Simulation summary

HSE06+BSE predicts that Cs$_{2}$ScI$_{5}$ in #123 has a binding energy of the lowest direct exciton of 1.201 eV and an energy of the lowest bright exciton of 2.203 eV.
HSE06+BSE predicts that YTaO$_{4}$ in #30 (with the lattice vectors of ScTaO$_{4}$) has a binding energy of the lowest direct exciton of 0.556 eV and a refractive index at 589 nm with excitons of 2.218.
G0W0+BSE gives K3NaW2O8 in P-3m1 a binding energy of the lowest direct exciton of 2.563 eV, an energy of the lowest bright exciton of 4.902 eV and a refractive index at 589 nm with excitons of 1.695.
HSE06+BSE gives Sc$_{2}$SbAsO$_{6}$ in #160 (+1.6% equibiaxial strain in (10$\bar{1}$0), other strain components zero) a binding energy of the lowest direct exciton of 0.643 eV, an energy of the lowest bright exciton of 4.708 eV and a refractive index at 589 nm with excitons of 2.182.